YPt2Pb(10-11) (space group P63/mmc)
functional: r2SCAN+rVV10
work function Φ: 3.36 eV

MoReS4 (space group Pm), nanosheet, 4 ML
functional: LDA
work function Φ: 4.68 eV

SnSb2Te4, Sb-site Ti in a sheet, 1 out of 8
functional: WC
remark: doubtful
work function Φ: 4.23 eV

LuB(010) (space group Cmcm)
functional: GGA-PBE
work function Φ: 3.44 eV

NiCuAl (space group I4mm), (110) surface, 12.3 Å film
functional: LDA
work function Φ: 4.89 eV

ErPt(001) (space group Pnma)
functional: r²SCAN
work function Φ: 3.32 eV

AuCd-type MoIr(011)
functional: GGA-PBE
work function Φ: 4.62 eV

BaAg2 (space group P6/mmm), (10-11) surface
functional: r²SCAN
work function Φ: 2.74 eV